According to r2SCAN, hexagonal Y$_2$Ru (No. 189) has a density of states at the Fermi energy of 0.25 per eV per atom.

According to r2SCAN, Mn3Si (Pm-3n) (remark: doubtful: the run may have ended in a false, metastable or unconverged electronic or spin state) has a softest optical mode frequency at q = 0 (negative if unstable) of 46.84 cm^-1.

According to r2SCAN, amorphous W$_{76}$La$_{24}$ (remark: a learned potential made the glass; the alloy has partly unmixed) has a harmonic lattice specific heat C$_V$ at 500 K of 0.143 J/g·K and a harmonic lattice specific heat C$_V$ at 600 K of 0.143 J/g·K.

According to r²SCAN+rVV10 with HSE06 band edges, a film of orthorhombic Ca$_2$Sn (101) on rhombohedral KErTe$_2$ (10$\bar{1}$4) (remark: 4f levels left out) has a valence band discontinuity ΔE$_v$ (positive if higher in Ca$_2$Sn) of 1.11 eV and a conduction band discontinuity ΔE$_c$ (positive if higher in Ca$_2$Sn) of -0.160 eV.

At the r2SCAN level, tetragonal Ta$_4$Ru$_5$In (No. 123) shows an In-site V$_{zz}$ of -3.90 ×10²¹ V/m², a quadrupole asymmetry parameter for indium of 0.00, a modulus of the indium nuclear quadrupole coupling e²Qq/h of 72.8 MHz and a highest nuclear quadrupole resonance frequency of indium of 12.1 MHz.

At the r2SCAN level, trigonal SrCu$_2$Se$_2$ (No. 164) shows a modulus of the copper nuclear quadrupole coupling e²Qq/h of 5.62 MHz, a highest nuclear quadrupole resonance frequency of copper of 2.81 MHz, a Se-site V$_{zz}$ of -2.29 ×10²¹ V/m² and a quadrupole asymmetry parameter for selenium of 0.00.

According to r²SCAN+rVV10, C22H32Na2O16 (P-1) has an electron effective mass along the a axis of 2.6 m_0.

At the r2SCAN level, cubic MoMn$_4$Ru (No. 216) shows a CIE L* of 81, an a* coordinate in CIELAB color space of 1, a color parameter b* of -2 and a C* of 2.

At the r2SCAN level, HfCuZnSn (Pmmm) shows a Sn 5s orbital occupancy per atom of 1.4, a centroid of the occupied Sn 5s PDOS (E$_F$ = 0) of -8.30 eV, a Sn 5p orbital occupancy per atom of 3.2 and a centroid of the occupied Sn 5p PDOS (E$_F$ = 0) of -3.74 eV.

At the HISS level, cubic FeIr$_7$ (No. 225) (at 10 GPa) (remark: not the ground state) shows a softest optical mode frequency at q = 0 (negative if unstable) of 110.1 cm^-1.

At the r²SCAN+U level, orthorhombic CuNiMnO$_4$ (No. 74) shows a Λ$_{50}$ (r2SCAN+U phonon BTE, 300 K) of 30.2 nm and a Γ$_{4ph}$/Γ$_{total}$ of heat-carrying phonons at 300 K (r2SCAN+U, BTE) of 7.0 %.

According to r2SCAN, tetragonal Al$_2$AsP (No. 122) (at 300 K) has a κ$_L$ along a in a single 100 nm grain of 14 W/m-K, an intragrain lattice thermal conductivity along b for a grain size of 100 nm of 14 W/m-K and a c-axis lattice thermal conductivity of a single 100 nm grain of 13 W/m-K.

At the r²SCAN+rVV10 level, KPdInCl6 (P312) shows a m$_e$* (DOS) of 11 m_0, an effective density of states for electrons at T = 300 K of 9.7e+20 per cm³, a separation between the lowest conduction band and the next one of the same spin of 0.00 eV, a hole mass of 27 m_0, a hole density-of-states effective mass of 17 m_0 and a valence band effective density of states N$_v$ at 300 K of 1.7e+21 per cm³.

According to r²SCAN+rVV10 with HSE06 band edges, a film of monoclinic GeS$_2$ (001) on tetragonal GeO$_2$ (110) has a valence band discontinuity ΔE$_v$ (positive if higher in GeS$_2$) of 2.02 eV and a conduction band discontinuity ΔE$_c$ (positive if higher in GeS$_2$) of 1.73 eV.

According to r2SCAN, orthorhombic Hf$_2$TiAlC$_4$ (No. 47) has a DOS near E$_F$ (about ±0.2 eV) of 0.327 states/eV per atom.

According to r2SCAN, monoclinic Y$_6$SnP$_3$S$_2$ (No. 12) has a shear modulus of 52.8 GPa, an E-modulus of 131 GPa, a Poisson's ratio ν of 0.24, a density of 4.75 g/cc, a bulk modulus (K) of 82.6 GPa and a universal elastic anisotropy index of 0.74.

According to r2SCAN, cubic Co$_5$AuS$_8$ (No. 216) has an average Co Bader charge of 0.80 e, an average Au Bader charge of 0.24 e and an average S Bader charge of -0.53 e.

According to r²SCAN+U, O3-NaCrO2 (R-3m) (at 600 K) has a phonon thermal conductivity of 11 W/m-K, a lattice thermal conductivity without isotope scattering of 11 W/m-K, a κ$_{ph}$ with boundary scattering for 100 nm grains of 9.0 W/m-K, a lattice thermal diffusivity (D$_{lat}$) of 2.8 mm²/s, a constant-volume heat capacity of 3.79 MJ/(m³ K) and a heat-capacity-weighted anharmonic phonon linewidth as a percentage of frequency of 2.3.

According to r2SCAN, amorphous Co$_{84}$Ta$_4$Zr$_4$B$_8$ (remark: a learned potential made the glass; this method failed its lab check) has a lattice thermal conductivity κ$_L$ at 300 K of 0.84 W/m-K.

At the MS1 level, cubic VCo (No. 221) shows an average volume per atom of 12.1 Å^3/atom.

At the HSE06 level, tetragonal TiVPd$_8$ (No. 83) shows an average volume per atom of 14.9 Å^3/atom.

According to r2SCAN, tetragonal SrLa$_4$ON$_4$ (No. 87) has a density of 6.43 g/cc, an energy above the convex hull of competing phases of 21 meV atom⁻¹ and a cohesive energy of 5.75 eV per atom.

At the r²SCAN+U+rVV10 level, monoclinic CsKCoBr$_4$ (No. 11) shows an enthalpy of formation of -1.48 eV per atom.

At the HSE06 level, cubic Ca$_6$PbO$_8$ (No. 225) shows a computed minimum direct band gap of 3.45 eV, a computed band gap with SOC of 3.36 eV and a computed E$_g$^dir (with SOC) of 3.46 eV.

According to HSE06, CrXeF6 (P21/c) has a computed minimum direct band gap of 3.46 eV and a computed band gap with SOC of 3.44 eV.

According to r2SCAN, Nb12MoAl3 (Pmmm) has an ω$_p$ of 2.90 eV, a root mean square (RMS) electron velocity on the Fermi surface of 2.44 ×10⁵ m/s, a product of resistivity and mean free path of 15.5 ×10⁻¹⁶ Ω m², a smallest intraband plasma frequency of 2.66 eV, a max. plasma freq. of 3.06 eV and a ρ$_{0λ}$ along the best axis of 14.0 ×10⁻¹⁶ Ω m².

At the r²SCAN with HSE06 band edges level, F$_{\mathrm{i}}$ in cubic Ca$_2$NF (calcium nitride fluoride) (No. 227) (in the growth that favours it most) shows a defect formation energy at the valence band maximum (q = -1) of 1.37 eV.

According to vdW-DF2, Ca3AsBrCl2 (P4/mmm) (on the lattice of Ca3SbBrCl2) has a computed direct band gap of 1.877 eV.

At the r2SCAN level, Mg2Ag6Al (P42/mnm) shows an elastic constant C$_{11}$ of 150 GPa, an elastic constant C$_{12}$ of 50.5 GPa, an elastic constant C$_{13}$ of 76.1 GPa, an elastic constant C$_{33}$ of 118 GPa, an elastic constant C$_{44}$ of 38.4 GPa and an elastic constant C$_{66}$ of 17.0 GPa.

According to r2SCAN, trigonal HgZnSi$_2$O$_6$ (No. 156) has a computed electronic band gap of 0.20 eV.

At the r2SCAN level, tetragonal MnNi$_4$Ga$_3$ (No. 123) shows a density of 8.64 g/cc, an energy above the convex hull of competing phases of 32 meV atom⁻¹, a cohesive energy of 4.16 eV per atom and a DOS at E$_F$ of 0.48 per eV per atom.

At the r²SCAN with HSE06 band edges level, Ca$_{\mathrm{i}}$ in triclinic Ca$_2$(Se$_2$O$_5$)(SeO$_3$) (No. 2) (in the growth that favours it most) (remark: further charges may be stable) shows a defect formation energy at the valence band maximum (q = +2) of -1.26 eV, a defect formation energy at the valence band maximum (q = +1) of 0.87 eV and a defect formation energy at the valence band maximum (q = 0) of 3.62 eV.